* CrFe<sub>4</sub>Rh (F-43m, cubic): r2SCAN meta-GGA (remark: doubtful) unit cell volume 312.2 Å³, number of atoms in the cell 24, volume per atom 13.01 Å³
* CsCl-type CsBr (Pm-3m): MS2 unit cell volume 81.10 Å³, number of formula units Z 1
* BaNiSi<sub>3</sub> (Cmcm, orthorhombic): r2SCAN meta-GGA unit cell volume 372.2 Å³, number of atoms in the cell 20
* BaCd2N2 (P-3m1): HSE06 hybrid DFT unit cell volume (5 atoms) 88.82 Å³
* MgY<sub>2</sub>GeO<sub>6</sub> (R-3, rhombohedral): r2SCAN+rVV10 unit cell volume (hexagonal axes) 324.8 Å³, number of atoms in the cell 30
* Sc<sub>2</sub>ZrN<sub>3</sub> (Immm, orthorhombic): PET-OMAD-S (machine-learned potential) unit cell volume 135.8 Å³, number of formula units Z 2
* Ba<sub>3</sub>Pd<sub>4</sub>Sb<sub>4</sub> (C2/m, monoclinic): r2SCAN+rVV10 unit cell volume (22 atoms) 595.8 Å³
* Sc<sub>5</sub>MgSi (P2/m, monoclinic): r2SCAN meta-GGA unit cell volume (28 atoms) 639.5 Å³, volume per atom 22.84 Å³